Crystal & Space group & Method & Remark & Total spin moment [μB per formula unit] \\
\hline
PaCl₄ & I4₁/amd & mTASK & other calculations of this phase find no net moment & 1.0 \\
FeTi2Ge2 & P4/mbm & DFT (r2SCAN) & other calculations of this phase find no net moment & 2.10 \\
SmOCl & P4/nmm & DFT (r2SCAN) & 4f moments left out & 0.00 \\
ZnCo₂Fe & Fm3̄m & hybrid DFT (HSE06) & - & 6.19 \\
PbSiF₆ & Fm3̄m & DFT (r2SCAN) & - & 0.00 \\
BiCo₂NO₆ & Cmcm & PBE+U & - & 0.00 \\
InRuO3 & P21/c & DFT (r2SCAN) & the magnetic order is undecided & 1.0 \\
Zr35Po & P-6m2 & DFT (r2SCAN) & - & 0.00 \\
RbCs₂I₂ & Cmcm & rev-vdW-DF2 & - & 0.00 \\
CoNbAs₂ & P6₃/mmc & r2SCAN+rVV10 & - & 0.00 \\
LaNi2GeSb & P4/nmm & DFT (r2SCAN) & - & 0.00 \\
Fe₇CoSi₄O₁₆ & Pc & r2SCAN+U & - & 0.00 \\
Ag₂₃CuP₈O₃₂ & I4̄ & r2SCANh & - & 0.00 \\
NaZnGa & Imma & DFT (r2SCAN) & - & 0.00 \\
Ag3Co & Imm2 & DFT (LDA) & another spin order may be lower & 1.55 \\
Ca2Cu3Mn3Tc8O24 & Pm-3 & r2SCAN+U & the magnetic order is undecided & 6.0 \\